With r²SCAN, we obtain for tetragonal BaPt50 (I4/m, tetragonal) a unit cell volume (Z = 2) of 1595 Å³.

With r²SCAN, we obtain for HfTiCl2 (R3m) a unit cell volume (hexagonal axes, 12 atoms) of 253.7 Å³.

Calculations on L12 TiPd3 with GGA-PBEsol yield a volume of the conventional unit cell of 57.78 Å³, a number of formula units Z of 1 and a volume per atom of 14.45 Å³.

Calculations on trigonal BaAg3Sb2 (P-3m1, trigonal) with r²SCAN yield a cell volume V of 156.7 Å³, a number of atoms in the cell of 6 and a volume per atom of 26.12 Å³.

Calculations on SrPaCu10 (R3m) with r²SCAN yield a conventional cell volume (hexagonal axes, 36 atoms) of 533.5 Å³.

With r2SCAN+U, we obtain for orthorhombic FeZr(PO4)3 (Pna21, orthorhombic) a volume of the conventional unit cell (68 atoms) of 970.4 Å³.

With DFT-LDA, we obtain for rhombohedral Al4C2Ge (R3m, rhombohedral) a unit cell volume (hexagonal axes, Z = 3) of 295.9 Å³ and a volume per atom of 14.09 Å³.

With r²SCAN, we obtain for monoclinic Ba2CmF8 (C2/m, monoclinic) a unit cell volume (22 atoms) of 345.2 Å³ and a volume per atom of 15.69 Å³.

Calculations on Ba6Ni5O15 (R32) with GGA-PBEsol yield a unit cell volume (hexagonal axes) of 1058 Å³, a number of formula units Z of 3 and a volume per atom of 13.57 Å³.

With GGA-PBEsol, we obtain for trigonal GeSi3 (P3m1, trigonal) a conventional cell volume of 82.39 Å³ and a number of formula units Z of 1.

Calculations on cubic Cs2AgCoBr6 (Fm-3m, cubic) with r2SCAN+rVV10 yield a unit cell volume of 1186 Å³ and a number of atoms in the cell of 40.

Calculations on trigonal TlNiScF6 (P312, trigonal) with GGA-PBEsol yield a conventional cell volume (9 atoms) of 149.5 Å³.

Calculations on orthorhombic Ga5As3Te3 (Pmm2, orthorhombic) with rev-vdW-DF2 yield a volume of the unit cell (Z = 1) of 295.9 Å³.

With r2SCAN+D4, we obtain for alpha-TeO2 a unit cell volume of 176.6 Å³ and a number of formula units Z of 4.

With GGA-PBEsol, we obtain for orthorhombic V5Mo (Cmmm, orthorhombic) a volume of the unit cell (Z = 2) of 159.9 Å³ and a volume per atom of 13.33 Å³.

Calculations on hexagonal Ge3Si (P63mc, hexagonal) with GGA-PBEsol yield a conventional cell volume of 177.2 Å³, a number of formula units Z of 2 and a volume per atom of 22.15 Å³.

Calculations on cubic Ti6IrCu (Pm-3, cubic) with GGA-PBEsol yield a unit cell volume (Z = 1) of 120.6 Å³.

Calculations on cubic Ge3N4 (I-43d, cubic) with PET-MAD-S 1.6+D3(BJ) (machine-learned potential) yield a cell volume V (Z = 4) of 312.1 Å³.

Calculations on hexagonal Ca3NiIn3Ge2 (P-62m, hexagonal) with r²SCAN yield a cell volume V of 201.2 Å³ and a number of atoms in the cell of 9.

With r2SCAN+rVV10, we obtain for cubic ordered Cd0.75Zn0.25Te (P-43m, cubic) a volume of the unit cell of 263.5 Å³, a number of atoms in the cell of 8 and a volume per atom of 32.94 Å³.

With PET-MAD-S 1.6 (machine-learned potential), we obtain for monoclinic Ti4C2SnPb (P2/m, monoclinic) a cell volume V of 123.7 Å³ and a number of atoms in the cell of 8.

With GGA-PBEsol, we obtain for tetragonal RbMg4Bi3 (P4/mmm, tetragonal) a unit cell volume of 255.8 Å³ and a number of formula units Z of 1.

Calculations on tetragonal Cs2NiF5 (P4/mmm, tetragonal) with MACE-MPA-0+D3(BJ) (machine-learned potential) (remark: doubtful: it relaxed to a cell whose proportions differ from the given one's by over 8%) yield a unit cell volume (Z = 1) of 171.5 Å³.

Calculations on NiZnC6N6 (Fm-3m) with HSE yield a cell volume V (56 atoms) of 1094 Å³.

Calculations on Ge2C (I-4m2) with MACE-MPA-0 (machine-learned potential) yield a volume of the conventional unit cell of 180.5 Å³ and a number of atoms in the cell of 12.

With GGA-PBEsol, we obtain for monoclinic PbSnSSe (P21/m, monoclinic) a unit-cell volume of 207.5 Å³ and a number of formula units Z of 2.

With GGA-PBEsol, we obtain for CuAu-ordered InGaSb2 (P-4m2, tetragonal) a volume of the unit cell of 125.4 Å³ and a number of formula units Z of 1.

Calculations on monoclinic Rb2NaYCl6 (P21/c, monoclinic) with r2SCAN+rVV10 yield a volume of the unit cell of 577.2 Å³ and a number of formula units Z of 2.

With r2SCAN+rVV10, we obtain for monoclinic Mo2S5 (Cm, monoclinic) a unit cell volume (112 atoms) of 2308 Å³.

Calculations on tetragonal TiVFe2Co4 (P4/mmm, tetragonal) with r²SCAN yield a unit cell volume of 96.08 Å³ and a number of formula units Z of 1.

Calculations on HgBeS2 (Cm) with r2SCAN+rVV10 yield a unit cell volume of 305.2 Å³, a number of atoms in the cell of 16 and a volume per atom of 19.07 Å³.

Calculations on monoclinic Ga3Al4P2As5 (Cm, monoclinic) with PET-OMat-S (machine-learned potential) yield a unit cell volume of 638.4 Å³ and a number of formula units Z of 2.